Within r2SCAN+rVV10, a small hole polaron in Ag$_2$GeTeS$_2$ in Imm2 (remark: no self-trapped carrier was found) is found to have a stabilisation energy of the self-trapped state of 0.00 eV.
Within r2SCAN meta-GGA, Sc$_3$PtAl$_3$Ge$_2$ in P$\bar{6}$2m is found to have an unscreened plasma energy ħω_pl of 3.1 eV, an rms Fermi velocity of 0.37 ×10⁶ m/s, a total density of states at E$_F$ (spin up + spin down) of 0.47 per eV per atom, a λ$_{ep}$ of 0.61, a λ$_{tr}$ of 0.57 and a median phonon energy weighted by α_tr²F(ω)/ω of 22 meV.
alpha-MnAs in P63/mmc was studied in r2SCAN meta-GGA, where its hyperbolic bandwidth equals 0.00 eV and its average imaginary part of the interband relative permittivity (800–2500 nm) equals 38.
Within PBEsol+DMFT, Ba2FeBiO6 in Fm-3m (remark: not the ground state) is found to have a largest long-lived d-shell local moment in the paramagnetic state of 3.322 μB and a largest instantaneous d-shell magnetic moment of 3.533 μB.
Within r2SCAN meta-GGA, TiNbC$_2$ in I4$_1$/amd is found to have a K$_0$ of 290 GPa.
Within r2SCAN+rVV10, Ba$_2$SrS$_3$ in P$\bar{3}$m1 is found to have a K$_0$ of 49 GPa.
Within r2SCAN+U+rVV10, NiC$_4$O$_4$·4H$_2$O in C2/c is found to have a shear elastic modulus of 11.5 GPa, an E of 31.0 GPa, a Poisson's ratio of 0.35, a ρ$_{calc}$ of 2.15 g/cm3, a bulk modulus of 24.9 GPa and a universal anisotropy index (5G_V/G$_R$ + K$_V$/K$_R$ − 6) of 12.
Rb3TaSe2Po2 in Fmm2 was studied in WC, where its heat of formation equals -0.9 eV atom⁻¹.
Within r2SCAN meta-GGA, YNbGe in I4/mmm is found to have a net spin moment of 0.0 μB per atom.
Within r2SCAN meta-GGA, Ag$_6$Se$_2$S in C2/c is found to have a m$_h$* (2° from a) of 0.21 mₑ, a b-axis hole mass m$_h$,b of 0.68 mₑ and a hole eff. mass (2° from ab-plane normal) of 0.98 mₑ.
A neutral Si-on-Mg antisite (8-fold site) in Sr2Mg5Si3 in P4mm (30-atom cell) was studied in HSE12, where its density of electronic states g(E) within roughly 0.4 eV on either side of the Fermi level equals 0.162 states/eV per atom.
a film of Nd$_2$O$_3$(01$\bar{1}$1) on Er$_2$O$_2$Se(0001), coincidence cell 2 was studied in r2SCAN+rVV10, where its interfacial work of separation equals 1.83 J/m2, its d$_{min}$ (film–substrate) equals 2.24 Å and its potential step due to the interface dipole equals -0.618 eV.
The (11$\bar{2}$0) surface of Ti$_4$Rh$_3$ in R$\bar{3}$ was studied in r2SCAN meta-GGA, where its E$_{surf}$ equals 1.9 J/m2.
Within r2SCAN+rVV10, a film of CdF$_2$(110) on BaSrTi$_2$O$_6$(100) [perovskite (110)] is found to have an interfacial work of separation of 1.54 J/m2, a d$_{min}$ (film–substrate) of 2.09 Å and a potential step due to the interface dipole of -1.11 eV.
Within r2SCAN meta-GGA, Ca2HfTiAs4 in P2/m is found to have a principal EFG component V$_{zz}$ at the Hf site of -5.32 ×10²¹ V/m², a Hf-site field-gradient asymmetry parameter of 0.11, a size of the Hf NMR quadrupolar coupling C$_Q$ of 434 MHz, a frequency of the uppermost Hf NQR line of 92.8 MHz, a principal EFG component V$_{zz}$ at the Ti site of -1.25 ×10²¹ V/m² and a Ti-site field-gradient asymmetry parameter of 0.06.
Within r2SCAN shifted to the HSE06 gap, Rb$_2$KPdF$_6$ in I4/m is found to have an E$_{onset}$ (direct absorption, α = 1/μm) of 3.48 eV, a calculated absorption threshold measured from the band-gap energy of 0.43 eV, a direct contribution to the absorption coefficient at 589 nm of 0.00 per μm and a η$_{max}$ of an ideal 0.5 μm thick solar cell (direct transitions only) of 0.8 %.
DyPaMoO$_6$ in P4$_2$nm was studied in r2SCAN meta-GGA, where its total magnetic moment μ$_{tot}$ excluding 4f electrons equals 2 μB per formula unit and its magnetic polarization J with 4f moments omitted equals 0.19 T.
CaGe$_2$ in P6$_3$mc was studied in r2SCAN + SOC (remark: The undoped crystal's own electrons and holes change the coefficient by 10 μV/K or more up to 10²⁰ per cm³ at 300 K, up to 10²⁰ at 600 K and up to 10²⁰ at 900 K, and the second set's often at heavier doping and lower temperature too. Those values, of which some even have their sign reversed, hang on the overlap, and on giving electrons and holes the same relaxation time. r2SCAN can close a real gap. HSE06 gives these bands no gap), where its intrinsic Seebeck coefficient along the a axis at room temperature equals -55 μV/K, its intrinsic Seebeck coefficient along the a axis at 600 K equals -90 μV/K, its intrinsic Seebeck coefficient along the a axis at 900 K equals -109 μV/K, its Seebeck tensor component S$_{cc}$ at room temperature without doping equals -11 μV/K, its Seebeck tensor component S$_{cc}$ at 600 K without doping equals -12 μV/K and its Seebeck tensor component S$_{cc}$ at 900 K without doping equals -5 μV/K.
Within r2SCAN meta-GGA, LaSc$_2$Zn in P4/mmm (remark: metallic, and in good metals electrons carry most of the heat) is found to have a Pugh's ductility index (B/G) of 1.33, a longitudinal wave velocity of 4.48 km/s, a shear wave velocity of 2.74 km/s, an average sound speed v$_{avg}$ of 3.03 km/s, a T$_D$ of 311 K and a minimum lattice thermal conductivity κ$_{min}$ of 0.66 W/(m·K).
TaNb$_3$Pt$_2$Si$_4$ in Cm was studied in DFT (PBEsol), where its volume per atom equals 15 Å³ per atom.
Ti$_5$In$_2$Ga in I4/mmm was studied in r2SCAN meta-GGA, where its plasma energy ħω_p equals 2.25 eV, its Fermi velocity v$_F$ (rms) equals 2.09 ×10⁵ m/s, its ρ$_{0λ}$ product equals 23.0 ×10⁻¹⁶ Ω m², its plasma frequency along the direction where it is lowest equals 1.41 eV, its highest plasma frequency ω$_p$ in any direction equals 2.57 eV and its product of resistivity and electron mean free path along the most favourable axis equals 18.6 ×10⁻¹⁶ Ω m².
Sr$_2$Pd$_5$Ge$_3$ in Ibam was studied in r2SCAN meta-GGA, where its average Sr Bader charge equals 1.44 e, its average Pd Bader charge equals -0.62 e and its average Ge Bader charge equals 0.08 e.
K$_2$MgO$_2$ in Ibam was studied in r2SCAN meta-GGA, where its minimum Mg–O interatomic distance equals 1.99 Å and its minimum K–O interatomic distance equals 2.63 Å.
Within HISS, TaNbNi4 in P-3m1 is found to have a calculated band-gap energy of 0.0 eV.
Within r2SCAN meta-GGA, LiScSn2O6 in R3 is found to have a volume per atom of 11 Å³ per atom.
Y$_2$Sc$_2$O in P4/mmm was studied in r2SCAN meta-GGA, where its abs. cross section per particle volume (small sphere in water, 400–700 nm) equals 25 μm²/μm³ and its abs. cross section per particle volume (small sphere in water, 700–1350 nm) equals 7.9 μm²/μm³.
Within HSE06 hybrid DFT, Cd$_6$Te$_5$Se in Cm is found to have a heat of formation of -0.6 eV atom⁻¹.
Within r2SCAN meta-GGA, the neutral $\mathrm{V_{Co}}$ defect in Zr$_3$Co in Cmcm (Co-rich conditions) is found to have a formation energy of the unrelaxed defect of 1.43 eV and a total magnetic moment change ΔM of 3.3 μB.
Cs$_2$TeF$_4$ in P4/mmm was studied in r2SCAN+rVV10, where its ρ$_{calc}$ equals 4.32 g/cm3 and its E$_{coh}$ per atom equals 3.54 eV atom⁻¹.
SrCa2N2 in P-3m1 was studied in r2SCAN meta-GGA, where its α$_e$ equals 1.32, its E$_b$ (electron polaron) equals 63 meV, its electron polaron effective mass equals 0.36 mₑ, its α$_h$ equals 3.23, its hole-polaron binding energy E$_b$ equals 159 meV and its m$_{pol}$ (holes) equals 3.6 mₑ.
FeIr$_3$ in P4/mmm was studied in LDA+SOC, where its density of electronic states g(E) within roughly 0.4 eV on either side of the Fermi level equals 1.149 states/eV per atom, its maximum spin magnetic moment on a single atom equals 1.661 μB and its maximum magnitude of the site-projected orbital moment equals 0.090 μB.
Within r2SCAN meta-GGA, LaRuAl in Pnma is found to have a DOS at the Fermi level of 0.63 per eV per atom.